First-principles data

LaPd₄Al₃ in C2/m, No. 12; PET-OMat-S (machine-learned potential); ΔHf: -0.9 eV atom⁻¹
NdPd₂Si₂ in I4/mmm, No. 139; r2SCAN; bulk modulus B0: 136 GPa
MgBe₂V₂O₈ in P3̄, No. 147, temperature: 300; HSE06; κL along c at room temperature (HSE06, phonon BTE): 8.99 W/m-K
InGa₂AlSb₄ in C2/m, No. 12; r2SCAN; wavenumber of the lowest-lying optical phonon at the Brillouin zone centre (negative if imaginary): 38.25 cm-1